DFT results

When indium selenoiodide (InSeI) (space group Pnnm) is calculated with HSE06+D3, the unit cell volume (Z = 4) is 395.3 Å³.